Computed values

We ran r2SCAN meta-GGA on CuVO3 (Im-3) and found that its K is 242 GPa.